Calculated properties

Within Boltzmann equation in r2SCAN, with Se's mass set to 32.1, Mg3SeS2 (P-3m1, No. 164) (temperature: 300, mass of: Se, mass: 32.1) is found to have a Tr(κ_ph)/3 at T = 300 K from the phonon Boltzmann equation at the r2SCAN level, with one atomic species assigned a different mass of 9.39 W m-1 K-1, a largest principal value of the r2SCAN BTE lattice thermal conductivity tensor at 300 K with the mass of one element artificially altered of 9.91 W m-1 K-1, a lowest directional κ_L at 300 K (r2SCAN, phonon BTE, mass of one element altered) of 9.14 W m-1 K-1, a κ_lat anisotropy ratio (max/min) at 300 K from the r2SCAN phonon BTE with mass substitution on a single element of 1.08, a κ_lat (avg., isotopically pure, 300 K, r2SCAN-BTE, mass of one element modified) of 9.73 W m-1 K-1 and a mean phonon Γ/ω at 300 K (r2SCAN BTE, atomic mass of one species altered) of 1.60 %.